## W2Ag2CuAl3 in P4mm
r2SCAN results
cell volume V: 121.2 Å³
number of formula units Z: 1
volume per atom: 15.15 Å³

## CaMgHg2As2 in P1
MACE-MPA-0 (machine-learned potential) results
cell volume V: 150.3 Å³
number of formula units Z: 1